Ca-Cu-In compound Ca8CuIn2 (C2/m) / r2SCAN meta-GGA / ε″ (interband, 0.5 eV) 50 / ε″ (interband, 0.75 eV) 40 / ε″ (interband, 1 eV) 31 / ε″ (interband, 1.25 eV) 25 / ε″ (interband, 1.5 eV) 19 / ε″ (interband, 2 eV) 10
BaYIn2 (P4/mmm) / r2SCAN meta-GGA / ratio of absorption cross-section to particle volume for a small sphere suspended in water at wavelengths of 400 to 700 nm 21 μm²/μm³ / ratio of absorption cross-section to particle volume for a small sphere suspended in water at wavelengths of 700 to 1350 nm 5.7 μm²/μm³
Ni3Si (Pm-3m), Mg substituting for Ni, 1 in 24 / r2SCAN meta-GGA / N(E) within ~0.4 eV of E_F 0.485 states/eV per atom
MgVSiO5 (Cc) / r2SCAN+U / mean Bader basin volume V_Bader of Mg 5.2 Å^3 / mean Bader basin volume V_Bader of V 6.9 Å^3 / mean Bader basin volume V_Bader of Si 2.8 Å^3 / mean Bader basin volume V_Bader of O 13.6 Å^3
Pd-Au-Cu-In compound PdAuCuIn (F222) / r2SCAN meta-GGA / N(E) within ~0.4 eV of E_F 0.336 states/eV per atom / ω_max(Γ) of the simulation cell 188.9 cm^-1
cadmium zinc selenide CdZnSe2 (Cm), temperature: 300 K / r2SCAN+rVV10 / frequency ω at which the normalized cumulative κ_L of 100 nm grains reaches 50% 43 cm^-1 / frequency ω at which the normalized cumulative κ_L of 100 nm grains reaches 90% 106 cm^-1
In2Ga5PBi6 (R3m) / DFT-LDA / N(E) within ~0.4 eV of E_F 0.153 states/eV per atom
barium vanadium oxide BaV6O11 (Cmcm), V 2p3/2 core level / r2SCAN+U / core-level-to-VBM binding energy difference 514.76 eV
ZrTeS4 (C2/m), sheet, 2 monolayers / HSE06+D3 / average nearest-neighbor distance 2.577 Å / thickness d from the bottommost to the topmost atom 8.957 Å / mean layer spacing 6.032 Å
iron nickel arsenide FeNi3As2 (P-1) / r2SCAN meta-GGA / resistivity–mean free path product along the worst axis 26.5 ×10⁻¹⁶ Ω m²
C10H10ClN3O2S (P-1) / r2SCAN+rVV10 shifted to the HSE06 gap / calculated offset of the absorption onset above the band gap 0.01 eV / optical absorption edge at 10 μm⁻¹ (direct transitions only) 2.80 eV / α_direct at λ = 589 nm 0.00 per μm / theoretical maximum power conversion efficiency of a 0.5 μm thick solar cell from direct absorption 8.6 %
Ta-W-Mo compound Ta6W5Mo (Immm) / r2SCAN meta-GGA / V/N 16.8 Å³/atom
CsRhP2S7 (C2) / r2SCAN+rVV10 / electron effective mass for density of states calculations 3.7 m_0 / effective density of states in the conduction band at room temperature 1.8e+20 per cm³ / splitting between the lowest and second-lowest conduction bands 0.21 eV / hole eff. mass 3.7 m_0 / density-of-states mass m_d* for holes 5.2 m_0 / effective DOS N_v (T = 300 K) 2.9e+20 per cm³
Ag2CdSnSe2S2 (Fmm2), Li on Cd's site / HSE06 hybrid DFT / (0/1-) acceptor level above the valence band 0.05 eV / (0/1-) acceptor level below the conduction band 0.86 eV
W2MoSe2S4 (P-6m2) / r2SCAN+rVV10 / per cent change in a-axis length for a unit-cell volume change of 1 per cent 0.11 / percent change in lattice parameter c per 1% change in volume 0.79
sodium iron lead oxide NaFePb2O6 (R3) / MACE-MPA-0 (machine-learned potential) / lowest Γ-point phonon frequency excluding acoustic modes (imaginary reported as negative) 94.65 cm^-1
Li-Ta-Ru compound LiTa2Ru3 (P4/mmm) / r2SCAN meta-GGA / avg. Im ε_inter for λ from 800 to 2500 nm 23
Ca-Ag-Al compound Ca3Ag4Al4 (I-43m) / r2SCAN meta-GGA / ε″ (interband, 0.5 eV) 25 / ε″ (interband, 0.75 eV) 25 / ε″ (interband, 1 eV) 59 / ε″ (interband, 1.25 eV) 31 / ε″ (interband, 1.5 eV) 24 / ε″ (interband, 2 eV) 24
CuRu2(P2O7)2 (P-1) / r2SCAN meta-GGA / site-resolved magnetic moment (Cu) 0.16 μ_B
AsOF (Pna21) / r2SCAN+rVV10 / elastic tensor component C11 14.0 GPa / elastic tensor component C12 8.4 GPa / elastic tensor component C13 6.4 GPa / elastic tensor component C22 26.2 GPa / elastic tensor component C23 9.2 GPa / elastic tensor component C33 27.8 GPa
B19 VPt (Pmma) / WC / N(E) within ~0.2 eV of E_F 0.949 states/eV per atom / average electron speed at the Fermi level 3.331 10⁵ m/s
CaAl2Ge2O8 (P-3) / DFT (PBEsol) / VRH shear modulus G 38.84 GPa / E_VRH 102.7 GPa / elastic stiffness coefficient c11 171.0 GPa / elastic stiffness coefficient c12 82.42 GPa / elastic stiffness coefficient c13 54.99 GPa
Y2C electride (R-3m) / r2SCAN+rVV10 / interlayer sliding barrier 9.00 meV/Å² / interlayer sliding barrier (at the harder gap if there are two) 9.00 meV/Å²
hafnium titanium nitride Hf2TiN (Immm) / r2SCAN meta-GGA / shear modulus μ 89.7 GPa / modulus of elasticity in tension 228 GPa / Poisson's ratio σ 0.27 / ρ_calc 10.7 g/cm3 / bulk modulus −V(∂P/∂V) 165 GPa / universal anisotropy index A^U 0.25
Ta2NbV3AsP5 (Cm) / SevenNet-0 (machine-learned potential) / enthalpy of formation -0.78 eV/atom
manganese iron bromide MnFeBr4 (C2/m) / HSE06 hybrid DFT / calculated minimum direct band gap 3.31 eV
Pb2ZrSnO6 (Pmm2) / DFT (PBEsol) / V/N 14.1 Å³/atom
C16H24Cl2N2O4 (P-1) / r2SCAN+rVV10 / effective mass of electrons along the crystallographic a axis 7.0 m_0
UCdO4 (R-3m), +3% biaxial strain in the (0001) plane / mBEEF / harmonic mean of the directional hole effective masses 1.902 m_0 / strain energy 11.79 meV per atom / ⟨σ_∥⟩ (tension positive) 4.750 GPa
barium aluminum arsenide Ba3Al3As5 (R-3c), O at the As position, at (0.63, 0, 0.25) on a 18e lattice site / r2SCAN+rVV10 with HSE06 band edges / emission bandwidth at room temperature for hole capture by a center of charge -1 0.42 eV
Ti2W3C2N3 (P3m1), neutral W vacancy (site 2 of 3), 40 atoms per supercell / HSE06 hybrid DFT / N(E) within ~0.4 eV of E_F 0.173 states/eV per atom / spin polarization P close to the Fermi level -19.88 % / highest spin magnetic moment among all atomic sites 0.512 μ_B
Y-Ir-Pt-In compound Y2IrPtIn4 (Amm2) / r2SCAN meta-GGA / ε″ (interband, 0.5 eV) 36 / ε″ (interband, 0.75 eV) 28 / ε″ (interband, 1 eV) 26 / ε″ (interband, 1.25 eV) 23 / ε″ (interband, 1.5 eV) 22 / ε″ (interband, 2 eV) 18